compound & space group & method & remark & result \\
\hline
YWB4 & Pbam & r2SCAN & - & volume of the unit cell (24 atoms) 254.4 Å³ \\
Mo2Se3Te & P3m1 & r2SCAN+rVV10 & - & volume of the unit cell 131.2 Å³; number of formula units Z 1 \\
ReWVNb3B4 & No. 6 & r2SCAN & - & volume of the unit cell (10 atoms) 117.0 Å³ \\
Rb2KHg2Cl7 & I4/mmm & r2SCAN+rVV10 & - & volume of the unit cell (24 atoms) 722.6 Å³ \\
PbBr2 & No. 225 & LDA & - & volume of the unit cell (Z = 4) 369.0 Å³ \\
LiSi2BN4 & No. 7 & PBE & - & volume of the unit cell 136.3 Å³; number of atoms in the cell 16 \\
NiPd6Cr2 & No. 69 & PET-OMat-S (machine-learned potential) & not the ground state & volume of the unit cell 516.4 Å³; number of formula units Z 4; volume per atom 14.35 Å³ \\
HgLiNaTe2 & No. 119 & PET-MAD-S 1.6 (machine-learned potential) & - & volume of the unit cell (10 atoms) 290.8 Å³ \\
AlTb3 & No. 221 & r2SCAN & - & volume of the unit cell 107.6 Å³; number of formula units Z 1 \\
KNb3O8 & Cmcm & r2SCAN & - & volume of the unit cell (Z = 4) 725.8 Å³; volume per atom 15.12 Å³ \\
NaLiBeGeSe4 & I-4 & PET-MAD-S 1.6 (machine-learned potential) & - & volume of the unit cell 370.0 Å³; number of atoms in the cell 16 \\
ZnCuNiLiSb2 & No. 24 & r2SCAN & - & volume of the unit cell (24 atoms) 420.5 Å³ \\
SnSi2O6 & No. 5 & CHGNet 0.3.0 (machine-learned potential) & - & volume of the unit cell (18 atoms) 283.4 Å³; volume per atom 15.74 Å³ \\
NbLaBa2O6 & No. 148 & MACE-MPA-0+D3(BJ) (machine-learned potential) & - & volume of the unit cell (hexagonal axes, 30 atoms) 491.2 Å³; volume per atom 16.37 Å³ \\
Lu2SnO & Cmcm & HSEsol & - & volume of the unit cell (16 atoms) 337.4 Å³; volume per atom 21.09 Å³ \\
alpha′-V2NaO5 & - & r2SCAN0 & - & volume of the unit cell 191.2 Å³; number of atoms in the cell 16 \\
Sr2MnO4 & I4/mmm & r2SCAN+U & - & volume of the unit cell (14 atoms) 179.3 Å³; volume per atom 12.81 Å³ \\
BiCuTi & No. 194 & PBE & - & volume of the unit cell 112.2 Å³; number of atoms in the cell 6 \\
HfTiNi2 & P21/m & SevenNet-l3i5 (machine-learned potential) & - & volume of the unit cell 119.2 Å³; number of formula units Z 2 \\
Bi16Au12La11Sb & No. 81 & PBEsol & - & volume of the unit cell 1078 Å³; number of formula units Z 1 \\
TiPdAu2 & Pmmn & r2SCAN & - & volume of the unit cell (Z = 2) 129.1 Å³ \\
cubic Y2O3 & - & BLYP & - & volume of the unit cell (Z = 16) 1245 Å³; volume per atom 15.56 Å³ \\
AlAgSe2 & No. 166 & PBEsol & - & volume of the unit cell (hexagonal axes) 273.0 Å³; number of atoms in the cell 12; volume per atom 22.75 Å³ \\
GePb3 & Pmmn & PBEsol & - & volume of the unit cell 289.7 Å³; number of formula units Z 2; volume per atom 36.21 Å³ \\
BiGeTe3 & R-3 & r2SCAN+rVV10 & - & volume of the unit cell (hexagonal axes, 30 atoms) 1018 Å³ \\
TiZn6O8 & No. 225 & optPBE-vdW & - & volume of the unit cell (Z = 4) 652.5 Å³; volume per atom 10.87 Å³ \\
LiBC7 & No. 62 & r2SCAN & - & volume of the unit cell (Z = 4) 329.0 Å³ \\
USbTe & No. 139 & PBEsol & - & volume of the unit cell 317.8 Å³; number of atoms in the cell 12 \\
Nb4Co2K2O13 & No. 12 & PBE+U & - & volume of the unit cell 606.9 Å³; number of atoms in the cell 42; volume per atom 14.45 Å³ \\
InAgTiMg & No. 99 & SG4 & - & volume of the unit cell (4 atoms) 74.26 Å³ \\
Rh5W & No. 38 & r2SCAN & - & volume of the unit cell (12 atoms) 168.1 Å³ \\
Ge2C & No. 2 & r2SCAN & - & volume of the unit cell 1395 Å³; number of formula units Z 24; volume per atom 19.38 Å³ \\